With r2SCAN meta-GGA, we obtain for Ca2YMg6 (P6/mmm) a unit-cell volume (Z = 1) of 252.3 Å³.

Calculations on monoclinic Ta₂Nb₂TiC₅ (No. 12) with MACE-MPA-0 (machine-learned potential) yield a volume of the conventional unit cell (20 atoms) of 221.6 Å³ and a volume per atom of 11.08 Å³.

Calculations on tetragonal LiAg₂PSe₄ (No. 82) with PET-MAD-S 1.6 (machine-learned potential) yield a unit-cell volume of 386.4 Å³ and a number of atoms in the cell of 16.

With HSEsol, we obtain for monoclinic AgMg₇Hg₂₃BS₃₂ (No. 8) a volume of the conventional unit cell of 3045 Å³ and a number of atoms in the cell of 128.

Calculations on Rb3MoN3 (Cmcm) with r2SCAN meta-GGA yield a unit cell volume of 666.4 Å³ and a number of atoms in the cell of 28.

Calculations on cubic Zr₆PbBi (No. 200) with GGA-PBEsol yield a conventional cell volume of 177.2 Å³ and a number of formula units Z of 1.

Calculations on tetragonal ordered Rb₀.₅Na₀.₅BeF₃ (No. 139) with r2SCAN meta-GGA yield a unit cell volume of 577.2 Å³ and a number of atoms in the cell of 40.

With PET-OMAD-S (machine-learned potential), we obtain for monoclinic Ta₂Nb₄C₃ (No. 12) a volume of the unit cell (Z = 2) of 247.5 Å³.

With HSEsol, we obtain for KLiCd3S4 (P3m1) a volume of the unit cell (Z = 1) of 211.3 Å³.

With GGA-PBE, we obtain for trigonal Li₂RhScO₄ (No. 164) a conventional cell volume of 99.25 Å³, a number of atoms in the cell of 8 and a volume per atom of 12.41 Å³.

Calculations on rhombohedral ordered Ga₀.₆Al₀.₄P (No. 160) with DFT-LDA yield a cell volume V (hexagonal axes) of 595.1 Å³ and a number of atoms in the cell of 30.

With MACE-MPA-0 (machine-learned potential), we obtain for rhombohedral YBiAlGaO₆ (No. 146) a cell volume (hexagonal axes) of 348.1 Å³ and a number of atoms in the cell of 30.

With r2SCAN meta-GGA, we obtain for Mg(IO3)2 (P21) a volume of the conventional unit cell (18 atoms) of 268.7 Å³.

With MACE-MPA-0 (machine-learned potential), we obtain for delafossite silver indium oxide a conventional cell volume (hexagonal axes) of 186.9 Å³, a number of formula units Z of 3 and a volume per atom of 15.57 Å³.

With r2SCAN meta-GGA, we obtain for hexagonal Ta₂VMn₃ (No. 194) (remark: doubtful) a volume of the unit cell of 168.6 Å³, a number of formula units Z of 2 and a volume per atom of 14.05 Å³.

Calculations on Zr6Co4Si3Ge3 (Amm2) with SevenNet-0 (machine-learned potential) yield a conventional cell volume of 517.0 Å³ and a number of formula units Z of 2.